With optPBE-vdW, we obtain for Si11C (P3m1) a DOS near E_F (about ±0.4 eV) of 0.068 states/eV per atom.